Computed values

modified-fluorite ruthenium dioxide was studied in OFR2, where its volume of the unit cell (Z = 4) equals 112.8 Å³ and its volume per atom equals 9.398 Å³. intermetallic UPd6Cu [P4/mmm] was studied in r²SCAN, where its unit cell volume equals 126.2 Å³ and its number of formula units Z equals 1. Within r²SCAN, InGaAsBi [P-4m2] is found to have a volume of the conventional unit cell of 241.2 Å³, a number of formula units Z of 2 and a volume per atom of 30.15 Å³. Within SevenNet-0 (machine-learned potential), the titanium vanadium oxide TiVO4 [Pmc21] is found to have a unit cell volume (12 atoms) of 203.0 Å³. the titanium silver gold phosphide TiAgAu2P5 [P21/m] was studied in r²SCAN+rVV10, where its unit cell volume equals 332.3 Å³, its number of atoms in the cell equals 18 and its volume per atom equals 18.46 Å³. Within PET-MAD-S 1.6 (machine-learned potential), CrB-type titanium monoboride is found to have a volume of the conventional unit cell (Z = 4) of 84.90 Å³ and a volume per atom of 10.61 Å³. CaGa2Sb2O7 [R32] was studied in r²SCAN+rVV10, where its unit cell volume (hexagonal axes, 36 atoms) equals 560.5 Å³. Heusler Pd2MnAl was studied in r²SCAN, where its cell volume V (Z = 4) equals 232.6 Å³. the platinum germanide Pt2Ge [Pnma] was studied in PBE, where its cell volume equals 191.0 Å³ and its number of formula units Z equals 4. Within PBEsol, the magnesium cadmium zinc oxide Mg2CdZnO4 [R-3m] is found to have a unit-cell volume (hexagonal axes, 24 atoms) of 248.3 Å³. Cd3S2Te [I-4m2] was studied in r²SCAN, where its unit cell volume (12 atoms) equals 341.4 Å³ and its volume per atom equals 28.45 Å³. Within r²SCAN, the hafnium copper germanide HfCuGe2 [P4/nmm] is found to have a unit cell volume (8 atoms) of 129.1 Å³. intermetallic MgNiPd2 [P4/mmm] was studied in r²SCAN, where its volume of the conventional unit cell (4 atoms) equals 56.08 Å³ and its volume per atom equals 14.02 Å³. Na3VO4 [R3m] was studied in r²SCAN+rVV10, where its cell volume (hexagonal axes) equals 294.2 Å³, its number of atoms in the cell equals 24 and its volume per atom equals 12.26 Å³. Within rVV10, C5H4Cl2OS2 [C2/c] is found to have a unit-cell volume of 784.6 Å³ and a number of formula units Z of 4. intermetallic YCu [Pm-3m] was studied in r²SCAN, where its unit cell volume equals 41.54 Å³ and its number of atoms in the cell equals 2.